DFT results

When InGaAl₂N₄ (indium gallium aluminum nitride) in C2/m, No. 12 (at 8 GPa) is calculated with HSE06 hybrid DFT, the distance from N to its farthest first-shell neighbor is 2.211 Å and the change in cell volume is -3.057 %.
We ran r2SCAN meta-GGA on AlBN2 in Pmn21 (at 8 GPa) and found that its distance from N to its farthest first-shell neighbor is 1.856 Å and its change in cell volume is -2.874 %.